Simulation summary

## Bi$_{2}$Mg$_{2}$Sr (C2/m)
DFT-r2SCAN results
cell volume (10 atoms): 320.5 Å³
volume per atom: 32.05 Å³

## AlAs$_{2}$Ga (F$\bar{4}$3m)
GFN1-xTB (tight binding) results
cell volume: 1460 Å³
number of formula units Z: 16

## HgMgSeTe (Cm)
DFT-HSE06 results
unit-cell volume: 494.7 Å³
number of formula units Z: 4

## H$_{2}$LaO$_{2}$Y (P4/nmm)
MACE-MPA-0 (machine-learned potential) results
volume of the conventional unit cell: 336.2 Å³
number of formula units Z: 4
volume per atom: 14.01 Å³

## CdMgSi (Pnma)
DFT-r2SCAN results
unit cell volume: 238.9 Å³
number of atoms in the cell: 12
volume per atom: 19.91 Å³

## Hf2ZrO6 (C2/m)
r2SCAN0 results
unit cell volume (72 atoms): 1040 Å³
volume per atom: 14.45 Å³

## AsCuSiZr (P4/nmm)
PET-OMAD-S (machine-learned potential) results
unit-cell volume: 125.9 Å³
number of formula units Z: 2

## Ba$_{2}$CrCuO$_{6}$ (P2)
r2SCAN+U results
unit cell volume: 157.5 Å³
number of atoms in the cell: 10

## InSc$_{3}$Se$_{6}$Tl$_{2}$ (C2/m)
DFT (LDA) results
volume of the unit cell: 570.4 Å³
number of formula units Z: 2

## BrHOSr (P6$_{3}$mc)
DFT-PBEsol results
unit cell volume (Z = 2): 156.5 Å³

## Ga2Al2Sb3As (C2)
r2SCANh results
cell volume: 436.0 Å³
number of formula units Z: 2
volume per atom: 27.25 Å³

## α-HO$_{2}$Sc
rev-vdW-DF2 results
unit-cell volume (Z = 4): 158.2 Å³

## As$_{2}$B$_{9}$NaP$_{8}$ (C222)
DFT-PBEsol results
unit cell volume: 1026 Å³
number of atoms in the cell: 80

## Pb3HfTi2O9 (P4mm)
MACE-MPA-0 (machine-learned potential) results
unit cell volume (Z = 1): 216.2 Å³

## TiSn6O8 (F-43m)
DFT-r2SCAN results
unit-cell volume: 1211 Å³
number of formula units Z: 4

## ScWO4 (Cmmm)
MACE-MPA-0 (machine-learned potential) results
remark: doubtful: it relaxed to a cell whose proportions differ from the given one's by over 8%
volume of the conventional unit cell (12 atoms): 147.6 Å³

## epsilon-Ag$_{3}$Sn (Pmmn)
SCAN+rVV10 results
unit cell volume: 146.6 Å³
number of atoms in the cell: 8

## Rh$_{7}$Sn (Fm$\bar{3}$m)
DFT-r2SCAN results
cell volume V (32 atoms): 460.5 Å³
volume per atom: 14.39 Å³

## Heusler AlHfNi$_{2}$ (Fm$\bar{3}$m)
PBE0 results
cell volume (Z = 4): 221.8 Å³

## IrRu$_{3}$S$_{8}$ (R$\bar{3}$)
DFT-PBEsol results
unit cell volume (hexagonal axes): 524.9 Å³
number of atoms in the cell: 36

## BiMoNaO$_{8}$S (I$\bar{4}$)
DFT-r2SCAN results
conventional cell volume (24 atoms): 302.4 Å³
volume per atom: 12.60 Å³

## Bi$_{2}$Ca$_{3}$O$_{2}$Sr$_{2}$ (P$\bar{4}$m2)
MS0 results
unit cell volume: 238.5 Å³
number of formula units Z: 1

## Cu$_{4}$Se$_{2}$TeTl (P4/mmm)
DFT-r2SCAN results
conventional cell volume: 163.0 Å³
number of formula units Z: 1
volume per atom: 20.37 Å³

## SSe$_{2}$Sn$_{3}$ (Cmmm)
SevenNet-l3i5 (machine-learned potential) results
unit cell volume: 643.8 Å³
number of formula units Z: 4

## NbS$_{5}$Ta (Amm2)
DFT-PBE results
cell volume (Z = 2): 346.1 Å³

## AsB$_{2}$N (P$\bar{4}$m2)
DFT (LDA) results
cell volume V: 37.07 Å³
number of formula units Z: 1

## HgSeSn (Cmme)
r2SCAN+rVV10 results
unit cell volume: 318.6 Å³
number of atoms in the cell: 12

## ZrAgCd2 (P4/mmm)
LAK results
cell volume V (4 atoms): 88.78 Å³

## GePd$_{2}$Si (Pmc2$_{1}$)
DFT-r2SCAN results
volume of the conventional unit cell: 123.6 Å³
number of atoms in the cell: 8

## B$_{10}$Ba$_{2}$O$_{17}$ (P$\bar{1}$)
SCAN results
unit cell volume (Z = 2): 616.5 Å³

## MgSn5 (R32)
optPBE-vdW results
cell volume V (hexagonal axes, 18 atoms): 491.2 Å³

## CaO$_{6}$Sn$_{2}$Sr (Fm$\bar{3}$m)
rigid-ion Morse (force field) results
unit-cell volume: 528.3 Å³
number of formula units Z: 4
volume per atom: 13.21 Å³